DFT results

Crystal & Symmetry & Theory & Result \\
\hline
Mg$_{3}$PtH$_{6}$ & Cmc2$_{1}$ & r²SCAN+SOC & valence-band spin splitting Δ$_{v}$ 78 meV; VB spin-splitting coefficient α 0.96 eV Å; spin-splitting energy ΔE (CB) 50 meV; spin-splitting coefficient α$_{CB}$ 0.35 eV Å \\
C$_{13}$H$_{18}$N$_{2}$O$_{6}$ & P$\bar{1}$ & r²SCAN+SOC & valence-band spin splitting Δ$_{v}$ 0.00 meV; VB spin-splitting coefficient α 0.00 eV Å; spin-splitting energy ΔE (CB) 0.00 meV; spin-splitting coefficient α$_{CB}$ 0.00 eV Å \\
C$_{18}$F$_{16}$ & P$\bar{1}$ & r²SCAN+SOC & valence-band spin splitting Δ$_{v}$ 0.00 meV; VB spin-splitting coefficient α 0.00 eV Å; spin-splitting energy ΔE (CB) 0.00 meV; spin-splitting coefficient α$_{CB}$ 0.00 eV Å \\
Cs$_{2}$SnBr$_{4}$Cl$_{2}$ & C2/m & r²SCAN+SOC & valence-band spin splitting Δ$_{v}$ 0.00 meV; VB spin-splitting coefficient α 0.00 eV Å; spin-splitting energy ΔE (CB) 0.00 meV; spin-splitting coefficient α$_{CB}$ 0.00 eV Å \\
SrSeO$_{3}$ & P2$_{1}$/c & r²SCAN+SOC & valence-band spin splitting Δ$_{v}$ 0.00 meV; VB spin-splitting coefficient α 0.00 eV Å; spin-splitting energy ΔE (CB) 0.00 meV; spin-splitting coefficient α$_{CB}$ 0.00 eV Å \\
CaSn$_{3}$S$_{4}$ & Pm & r²SCAN+SOC & valence-band spin splitting Δ$_{v}$ 9 meV; spin-splitting energy ΔE (CB) 64 meV \\
KPaS$_{3}$ & R$\bar{3}$ & r²SCAN+SOC & valence-band spin splitting Δ$_{v}$ 0.00 meV; VB spin-splitting coefficient α 0.00 eV Å; spin-splitting energy ΔE (CB) 0.00 meV; spin-splitting coefficient α$_{CB}$ 0.00 eV Å \\
Ba$_{5}$PbS$_{6}$ & C2/m & r²SCAN+SOC & valence-band spin splitting Δ$_{v}$ 0.00 meV; VB spin-splitting coefficient α 0.00 eV Å; spin-splitting energy ΔE (CB) 0.00 meV; spin-splitting coefficient α$_{CB}$ 0.00 eV Å \\
KZn(CO₃)F & P6̄c2 & r²SCAN+SOC & valence-band spin splitting Δ$_{v}$ 0.00 meV; spin-splitting energy ΔE (CB) 0.00 meV \\
KLiB$_{2}$Br$_{8}$ & R$\bar{3}$ & r²SCAN+SOC & valence-band spin splitting Δ$_{v}$ 0.00 meV; VB spin-splitting coefficient α 0.00 eV Å; spin-splitting energy ΔE (CB) 0.00 meV; spin-splitting coefficient α$_{CB}$ 0.00 eV Å \\
GeS & R3m & r²SCAN+SOC & valence-band spin splitting Δ$_{v}$ 40 meV; spin-splitting energy ΔE (CB) 16 meV; spin-splitting coefficient α$_{CB}$ 0.45 eV Å \\
GeSi$_{2}$As$_{3}$ & C2/m & r²SCAN+SOC & valence-band spin splitting Δ$_{v}$ 0.00 meV; VB spin-splitting coefficient α 0.00 eV Å; spin-splitting energy ΔE (CB) 0.00 meV; spin-splitting coefficient α$_{CB}$ 0.00 eV Å \\
Na3Ag2Br5 & I4/mmm & r²SCAN+SOC & valence-band spin splitting Δ$_{v}$ 0.00 meV; VB spin-splitting coefficient α 0.00 eV Å; spin-splitting energy ΔE (CB) 0.00 meV; spin-splitting coefficient α$_{CB}$ 0.00 eV Å \\
TlHg$_{2}$InCl$_{4}$ & P1 & r²SCAN+SOC & valence-band spin splitting Δ$_{v}$ 0.00 meV; VB spin-splitting coefficient α 0.11 eV Å; spin-splitting energy ΔE (CB) 78 meV; spin-splitting coefficient α$_{CB}$ 0.43 eV Å \\
C14H17NO2S3 & P-1 & r²SCAN+SOC & valence-band spin splitting Δ$_{v}$ 0.00 meV; VB spin-splitting coefficient α 0.00 eV Å; spin-splitting energy ΔE (CB) 0.00 meV; spin-splitting coefficient α$_{CB}$ 0.00 eV Å \\
LiScTeS$_{4}$ & Imma & r²SCAN+SOC & valence-band spin splitting Δ$_{v}$ 0.00 meV; VB spin-splitting coefficient α 0.00 eV Å; spin-splitting energy ΔE (CB) 0.00 meV; spin-splitting coefficient α$_{CB}$ 0.00 eV Å \\